DFT results

formula; symmetry; theory; remark; result
AlCo₄Nb₂Si; P4/mmm; r²SCAN; -; "unit cell volume (8 atoms) 102.6 Å³; volume per atom 12.82 Å³"
Ag4ZnIn2; C2/m; SG4; -; unit cell volume (14 atoms) 260.9 Å³
BiTi₆Sb; P6̄m2; RPBE; -; "unit-cell volume 151.9 Å³; number of formula units Z 1; volume per atom 18.98 Å³"
SrCaAuSb; I-4m2; PBEsol; -; "unit cell volume 219.0 Å³; number of atoms in the cell 8"
CoFeMn₂; Pmm2; PBE; doubtful; conventional cell volume (Z = 1) 41.61 Å³
HfScGe₂N₅; Pnma; r²SCAN; -; cell volume (36 atoms) 479.5 Å³
Hf4Ni3Zn; P4/mmm; HSE06; -; "unit cell volume 131.9 Å³; number of atoms in the cell 8; volume per atom 16.48 Å³"
Al₂SeS; P6̄m2; PBE+D3(BJ); -; "cell volume 183.0 Å³; number of formula units Z 2"
SrBaSbCl; R3m; PBEsol+D3(BJ); -; "unit cell volume (hexagonal axes) 400.8 Å³; number of formula units Z 3"
sphene (calcium titanium silicate); C2/c; r2SCANh; -; "conventional cell volume 365.8 Å³; number of formula units Z 4"
ScSeF; C2/m; rVV10; -; "conventional cell volume 220.7 Å³; number of atoms in the cell 12"
ZnIn2SnN4; Pm; PET-OMAD-S (machine-learned potential); -; "unit cell volume 116.2 Å³; number of atoms in the cell 8; volume per atom 14.52 Å³"
BeMgTe₂; Pmn2₁; r2SCAN+rVV10; -; "volume of the conventional unit cell (8 atoms) 219.6 Å³; volume per atom 27.45 Å³"
Sc₄Ac₂O₈IBr; I4/mmm; r²SCAN; -; unit-cell volume (32 atoms) 561.9 Å³
YKOS; Pmm2; PBEsol; -; "volume of the conventional unit cell (Z = 1) 104.7 Å³; volume per atom 26.17 Å³"
Li2HgSe; Fm-3m; PET-MAD-S 1.6 (machine-learned potential); -; "cell volume V 310.6 Å³; number of formula units Z 4"